Simulation summary

Formula, Space group, Functional, Result
CoMn₂Ge, F4̄3m, DFT (LDA), conventional cell volume 174.5 Å³; number of formula units Z 4; volume per atom 10.90 Å³
MoIrGeSi, Cmmm, DFT-r2SCAN, conventional cell volume 223.0 Å³; number of atoms in the cell 16; volume per atom 13.94 Å³
Re₂WTaP₄, Amm2, DFT-r2SCAN, conventional cell volume 232.6 Å³; number of atoms in the cell 16
cubic ZrO2, Fm-3m, SCAN+rVV10, conventional cell volume 131.1 Å³; number of atoms in the cell 12
MnRaN₂, Cmce, DFT-r2SCAN, conventional cell volume (Z = 8) 545.6 Å³; volume per atom 17.05 Å³
ordered Mg₀.₅Zn₀.₅SnO₃, R3, DFT-PBE, conventional cell volume (hexagonal axes) 354.2 Å³; number of atoms in the cell 30; volume per atom 11.81 Å³
MoScO₃, R3c, r²SCAN+U, conventional cell volume (hexagonal axes) 357.0 Å³; number of atoms in the cell 30
RuLiO₃, Pnma, DFT-PBEsol, conventional cell volume 186.6 Å³; number of formula units Z 4
NiTiSi, P6₃mc, PET-OMat-S (machine-learned potential), conventional cell volume 80.84 Å³; number of formula units Z 2
C₉H₇N₃OS, P1̄, rVV10, conventional cell volume 436.9 Å³; number of atoms in the cell 42; volume per atom 10.40 Å³
ZnCu₂GeS₄, Fmm2, DFT-HSE06, conventional cell volume 601.8 Å³; number of atoms in the cell 32
Ge₂N₂O, I4/mmm, DFT-PBEsol, conventional cell volume 132.7 Å³; number of formula units Z 2; volume per atom 13.27 Å³
PbCu₂GeS₄, I4̄, DFT-r2SCAN, conventional cell volume 348.0 Å³; number of atoms in the cell 16
CdTe5, P2/m, OFR2, conventional cell volume (6 atoms) 183.5 Å³
AmCu₂Ac₃O₈, P4mm, DFT-r2SCAN, conventional cell volume 209.3 Å³; number of atoms in the cell 14
β-tin Si, -, DFT-PBE, conventional cell volume 60.84 Å³; number of atoms in the cell 4
orthorhombic ZrCaO₃, Pnma, SOGGA, conventional cell volume 254.0 Å³; number of formula units Z 4; volume per atom 12.70 Å³
Cr₃Ag₂Se₄S₂Te, P3, DFT-PBEsol, conventional cell volume 218.3 Å³; number of formula units Z 1; volume per atom 18.19 Å³
CdNa, Pmmn, DFT (LDA), conventional cell volume 88.67 Å³; number of formula units Z 2
CrLaSrO₄, I4mm, r²SCAN+U, conventional cell volume (Z = 2) 186.1 Å³
Ga₈P₇Sb, Cm, GFN1-xTB (tight binding), conventional cell volume 742.9 Å³; number of formula units Z 2
Hg4PoTe3, I-42m, r²SCAN+rVV10, conventional cell volume 568.5 Å³; number of atoms in the cell 16
CaPo, Fm3̄m, DFT-r2SCAN, conventional cell volume 279.8 Å³; number of formula units Z 4
CuAu₃, Pmmm, DFT-r2SCAN, conventional cell volume (4 atoms) 64.27 Å³
TiCrBeB3, Pbam, DFT-r2SCAN, conventional cell volume 203.5 Å³; number of atoms in the cell 24
Ag2B4O7, P-1, DFT-r2SCAN, conventional cell volume (Z = 4) 546.5 Å³; volume per atom 10.51 Å³
CuNi₆Pt, P4/mmm, EAM (force field), conventional cell volume 89.85 Å³; number of formula units Z 1
V₄HfO₆, Pnma, r²SCAN+U, conventional cell volume 478.3 Å³; number of formula units Z 4
Sn₂Zn₂La₃, Immm, MACE-MPA-0 (machine-learned potential), conventional cell volume (Z = 2) 403.8 Å³
Pd₅Co, P6̄2m, SevenNet-0 (machine-learned potential), conventional cell volume 89.15 Å³; number of atoms in the cell 6; volume per atom 14.86 Å³
WZn₃PrN₅, P2₁, DFT-r2SCAN, conventional cell volume 543.6 Å³; number of atoms in the cell 40; volume per atom 13.59 Å³
MoSnSe₅, P1, r²SCAN+rVV10, conventional cell volume (28 atoms) 739.5 Å³